Task: estimate the PBEsol result for AgCd2AlS4 (silver cadmium aluminum sulfide) (space group I-42m) (remark: doubtful).
Answer: static permittivity 9

Q: What does r2SCAN+rVV10 give for CaYbI4 (space group P2/m)?
A: The hole mass (along b) is 28 m_e.

Task: estimate the r2SCAN+rVV10 result for BiPdTe (space group P213).
Answer: interband ε2 (0.5 eV) 61, interband ε2 (0.75 eV) 39, interband ε2 (1 eV) 28, interband ε2 (1.25 eV) 30, interband ε2 (1.5 eV) 29 and interband ε2 (2 eV) 21

Task: estimate the r2SCAN + spin-orbit coupling result for PaS2O8Cl (space group P-3m1).
Answer: valence spin splitting 0.00 meV, valence spin splitting coefficient α 0.00 eV Å, conduction spin splitting 0.00 meV and conduction spin splitting coefficient α 0.00 eV Å

Task: estimate the r2SCAN result for intermetallic Ti2TcIn (space group P4/mmm).
Answer: net moment 0.0 μB per atom

Task: estimate the r2SCAN shifted to the HSE06 gap + spin-orbit coupling result for KNaPo (space group Pnma).
Answer: calculated onset above band gap 0.10 eV, onset of direct absorption at 10 per μm 2.83 eV, direct absorption at 589 nm 4.3 per μm and efficiency of an ideal solar cell 0.5 μm thick by direct absorption 30.2 %

Task: estimate the HSE06 result for cubic double perovskite barium magnesium tungstate.
Answer: net moment 0.0 μB per atom

Q: What does r2SCAN+rVV10 give for CaPbInCl5 (calcium lead indium chloride) (space group C2/c)?
A: The mean Bader basin volume (Ca) is 13.4 Å³, the mean Bader basin volume (Pb) is 24.7 Å³, the mean Bader basin volume (In) is 32.9 Å³ and the mean Bader basin volume (Cl) is 33.8 Å³.

Q: What does HSE06 give for intermetallic ScPtPdIn (space group F-43m) (-1.2% isotropic strain within the (111) plane)?
A: The lowest optical phonon at the zone centre (negative if imaginary) is 76.43 cm⁻¹.

Q: What does r2SCAN+U give for CuCoO3 (copper cobalt oxide) (space group R-3)?
A: The hole mass (in the ab plane) is 3.5 m_e and the hole mass (along c) is 2.4 m_e.

Task: estimate the HSE06 result for AgMnAlTe3 (space group Cm) (remark: not the ground state).
Answer: density 5.031 g/cm³, mean distance to the nearest neighbour 2.662 Å, lattice constant a 14.80 Å, lattice constant b 4.412 Å, lattice constant c 6.425 Å and β of the conventional cell 115.7 °

Task: estimate the r2SCAN+rVV10 result for V2OS3 (space group P-1).
Answer: energy of formation -1.4 eV per atom

Task: estimate the r2SCAN result for intermetallic MgHf2ZrIr4 (space group R-3m).
Answer: mean Bader charge (Mg) 1.62 e, mean Bader charge (Hf) 1.82 e, mean Bader charge (Zr) 1.81 e and mean Bader charge (Ir) -1.76 e

Q: What does AK13 give for ordered Mg0.6Zn0.4Te (space group I-4m2)?
A: The calculated smallest direct gap is 2.885 eV.

Task: estimate the r2SCAN+U result for Cs2NaUCl6 (space group Fm-3m).
Answer: field gradient Vzz (Cs) 0.00 ×10²¹ V/m², field gradient Vzz (Na) 0.00 ×10²¹ V/m², field gradient Vzz (U) 0.00 ×10²¹ V/m², field gradient Vzz (Cl) 2.42 ×10²¹ V/m², field gradient's asymmetry (Cl) 0.00 and quadrupole coupling size (Cl) 4.79 MHz

Task: estimate the r2SCAN result for ordered Sn0.5Ge2.5C (space group Cmm2) (at 4 GPa).
Answer: volume 17 Å³ per atom

Q: What does r2SCAN give for Zr2Ge (zirconium germanide) (space group P-62m)?
A: The vibrational free energy (50 K) is 31 meV/atom, the vibrational free energy (100 K) is 28 meV/atom, the vibrational free energy (200 K) is 11 meV/atom, the vibrational free energy (298 K) is -18 meV/atom, the vibrational free energy (600 K) is -148 meV/atom and the vibrational free energy (1000 K) is -379 meV/atom.

Task: estimate the r2SCAN with HSE06 band edges result for a lithium-for-calcium substitution (LiCa) in monocalcium gallate (space group P2_1/c) (4e site at (0.46, 0.24, 0.15), most favorable growth conditions for the defect).
Answer: formation energy with Fermi level in mid gap 1.61 eV

Task: estimate the PBE0 result for cesium metazirconate (space group Cmcm).
Answer: calculated band gap 6.2 eV

Q: What does r2SCAN give for intermetallic MgPtZn4 (space group P6/mmm)?
A: The mean Bader charge (Mg) is 1.62 e, the mean Bader charge (Pt) is -1.41 e and the mean Bader charge (Zn) is -0.05 e.

Q: What does r2SCAN give for scheelite-type CaMoO4 (space group I41/a) (+1.6% biaxial strain in the (100) plane)?
A: The mean electron mass is 2.63 electron masses.

Q: What does r2SCAN give for Sc8In (space group I4/mmm)?
A: The volume is 24 Å³ per atom.

Q: What does r2SCAN give for the P 2p core level of Ca2PO3N (space group Pnma) (reference: CoP, in space group 62)?
A: The binding energy from the valence band top is 131.18 eV, the binding energy shift is 1.68 eV, the initial state part of the shift is -0.72 eV and the screening part of the shift is 2.40 eV.

Task: estimate the r2SCAN result for intermetallic YIrZn2 (space group Pnma).
Answer: unscreened plasma energy of free electrons 2.64 eV, least unscreened plasma energy over polarisations 2.25 eV, lowest plasmon 13.59 eV, sunlight absorbed by an opaque piece 46 %, daylight through a 10 nm film 25 % and width of hyperbolic range 0.00 eV